Calculated properties

Q: What does r2SCAN+rVV10 give for SrPb2Sn3Te6 in C2/m?
A: The unit-cell volume (Z = 2) is 806.2 Å³.

Q: What does DFT-HSE06 give for CoNiZnSn in F-43m (remark: doubtful)?
A: The unit-cell volume is 224.4 Å³, the number of atoms in the cell is 16 and the volume per atom is 14.03 Å³.

Task: estimate the DFT-r2SCAN result for LiRuSi in P4/nmm.
Answer: unit-cell volume 101.8 Å³ and number of atoms in the cell 6

Task: estimate the SevenNet-0 (machine-learned potential) result for Mo5IrAl2 in P-4m2.
Answer: unit-cell volume (Z = 1) 121.8 Å³ and volume per atom 15.22 Å³

Q: What does DFT-PBEsol give for AgBiO2 in P63/mmc?
A: The unit-cell volume (8 atoms) is 145.1 Å³.

Task: estimate the DFT-HSE06 result for In3Ga2AlP2As4 in P1.
Answer: unit-cell volume (Z = 1) 295.4 Å³ and volume per atom 24.61 Å³

Task: estimate the WC result for Pb2Zn2S3Se in P3m1.
Answer: unit-cell volume 210.9 Å³ and number of atoms in the cell 8

Q: What does DFT-r2SCAN give for LiMnCr3S6 in C2?
A: The unit-cell volume is 377.5 Å³ and the number of atoms in the cell is 22.